First-principles data

r2SCAN predicts that Ti4RhCu in P4/mmm has an atomic volume of 15.3 Å³ per atom. r²SCAN-L predicts that MoSbBi in I4/mmm (remark: doubtful: it includes the strain energy of another functional's geometry) has a formation energy of 0.11 eV/atom. r²SCAN with HSE06 band edges predicts that a barium monovacancy in Ba1 O6 Pd1 Te1 in P312 has a zero-phonon energy for electron capture at a centre of charge -1 of 2.38 eV, a structural relaxation energy after a defect of charge -1 captures an electron of 0.58 eV, an average phonon energy ⟨ħω⟩ for electron trapping at a defect of charge -1 of 57 meV, a Huang–Rhys factor (lower bound) for electron capture in the -1 charge state of 10.1, a classical barrier height E_b for radiationless electron capture at defect charge -1 of 1.39 eV and a free-to-bound emission peak (radiative electron capture, initial q = -1) of 1.80 eV. r²SCAN+rVV10 gives the rubidium bismuth scandium selenide Rb3Bi2ScSe6 in C2/m a 4p-projected electron count per Rb site in the occupied bands of 6.0, a centroid of the occupied Rb 4p PDOS (E_VBM = 0) of -10.80 eV, a 6s-projected electron count per Bi site in the occupied bands of 2.0, a centroid of the occupied Bi 6s PDOS (E_VBM = 0) of -9.86 eV, a 6p-projected electron count per Bi site in the occupied bands of 2.2 and a 3d-projected electron count per Sc site in the occupied bands of 1.5. a learned potential, on a structure that the potential relaxed and DFT didn't predicts that HfSnN2 in R3m has an equilibrium volume V_0 from ML force field relaxation only (no DFT relaxation) of 15.02 Å³ per atom, a MLFF formation energy E_form of the MLFF-optimised structure without DFT re-optimisation of -0.732 eV/atom and a machine-learned force field energy above the hull of competing phases (MLFF-optimised geometry, not optimised by DFT) of 318 meV/atom. r²SCAN+rVV10 predicts that amorphous Sb42As11Se47 (remark: a learned potential made the glass; this method failed its lab check; its conductivities tend to be low) has an Allen–Feldman thermal conductivity κ_AF at T = 100 K of 0.156 W m-1 K-1, an Allen–Feldman thermal conductivity κ_AF at T = 150 K of 0.166 W m-1 K-1, an Allen–Feldman thermal conductivity κ_AF at T = 200 K of 0.170 W m-1 K-1, an Allen–Feldman thermal conductivity κ_AF at T = 250 K of 0.172 W m-1 K-1, an Allen–Feldman thermal conductivity κ_AF at T = 400 K of 0.174 W m-1 K-1 and an Allen–Feldman thermal conductivity κ_AF at T = 500 K of 0.175 W m-1 K-1. r2SCAN predicts that the La-Rh-Al compound La2Rh3Al9 in C2/c has a La-site V_zz of 0.78 ×10²¹ V/m², a lanthanum electric field gradient (EFG) asymmetry parameter of 0.70, a magnitude of the La quadrupole coupling constant of 3.87 MHz and a maximum lanthanum nuclear quadrupole resonance (NQR) frequency of 0.787 MHz. r2SCAN predicts that smithsonite (ZnCO3) in R-3c (600 K) has a frequency below which phonons contribute 50% of κ_L in 100 nm grains of 104 cm^-1 and a frequency below which phonons contribute 90% of κ_L in 100 nm grains of 325 cm^-1. r²SCAN+rVV10 gives C12H19N3O2 in P-1 a calculated band gap E_g of 4.05 eV. MN12-SX predicts that Mg1 Se2 Te1 Zn2 in P3m1 has a calculated lowest direct band-gap energy E_dir of 1.444 eV. r2SCAN gives the Y-Cu-Zn compound Y2CuZn5 in Cmcm a small-sphere absorption in water over the 400–700 nm range of 26 μm²/μm³ and a small-sphere absorption in water over the 700–1350 nm range of 3.5 μm²/μm³. r²SCAN+U+rVV10 predicts that Cs2MgMnBr6 in R-3m has a m*_DOS (electrons) of 0.56 m_e, a CB effective density of states at room temperature of 1e+19 cm⁻³, an E(next same-spin CB) − E(lowest CB) of 0.23 eV, an effective mass of holes of 2.6 m_e, an effective hole mass for density of states calculations of 3.9 m_e and an effective density of states in the valence band at room temperature of 1.9e+20 cm⁻³.